Computed values

Al1 Te4 V2 (space group Fd-3m); r2SCAN+rVV10; size of the spin moment per vanadium atom with spin-orbit interaction included 2.41 μB; net spin magnetic moment including spin–orbit interaction 5.08 μB per formula unit
Te1 Y5 Zn2 (space group I4/mcm); r2SCAN meta-GGA (remark: metallic, and in good metals electrons carry most of the heat); bulk/shear modulus ratio 1.69; speed of longitudinal sound waves 4.26 km s⁻¹; transverse speed of sound 2.45 km s⁻¹; Debye sound velocity vD 2.72 km s⁻¹; θD 272 K; κ_min 0.57 W/mK